Simulation summary

DFT-r2SCAN gives a Hf_Mo center in wolframite-type magnesium molybdate (1 in 4) (remark: doubtful) a substitution energy of 0.48 eV.

DFT-PBEsol predicts that a P_Se center in Al2TeSe4 (I4/m, no. 87) (1 in 16) (remark: doubtful) has a substitution energy of 1.68 eV.

HSE06+D3(BJ) predicts that a Cd_Zn center (next to 2 Br and 2 Cl) in Zn2Cl3Br (Pmm2, no. 25) (1 in 8) (remark: doubtful: it includes the strain energy of another functional's geometry) has a substitution energy of 0.34 eV.

SevenNet-l3i5 (machine-learned potential) predicts that a B_C center (site 6 of 6) in GeSiC3 (Cm, no. 8) (1 in 18) has a substitution energy of -1.59 eV.

DFT-r2SCAN predicts that a vanadium substitutional on hafnium (site 2 of 2) in Hf3Pd4Bi2Sb2 (Fmm2, no. 42) (1 in 9) has a substitution energy of 1.99 eV.

DFT-HSE06 gives Zr substituting for Ti in β-Al2TiO5 (Cmcm) (1 in 6) (remark: doubtful: it includes the strain energy of another functional's geometry) a substitution energy of -0.41 eV.

SCAN predicts that Zr substituting for Sc (6-fold site) in Sc7Cl12 (R-3) (1 in 14) (remark: doubtful: it includes the strain energy of another functional's geometry) has a substitution energy of 1.38 eV.

PET-OMat-S (machine-learned potential) predicts that As substituting for Ge in Ge2N2O (Cm) (1 in 12) has a substitution energy of 2.38 eV.

DFT-PBEsol gives a P_O center (next to 2 Al) in tristrontium aluminate (I4/mmm, no. 139) (1 in 24) a substitution energy of 7.64 eV.

r2SCAN+SOC predicts that a Si_P center in Al8PAs6Sb (Pmm2, no. 25) (1 in 4) (remark: doubtful: it includes the strain energy of another functional's geometry) has a substitution energy of 2.50 eV.

PET-OMAD-S (machine-learned potential) gives Te substituting for Se (site 1 of 2) in 4Hb-TaSe2 (P63/mmc) (1 in 24) (remark: doubtful: it includes the strain energy of another functional's geometry) a substitution energy of 0.74 eV.

DFT-r2SCAN gives a Bi_Zr center in baddeleyite (zirconium dioxide) (1 in 16) a substitution energy of 8.88 eV.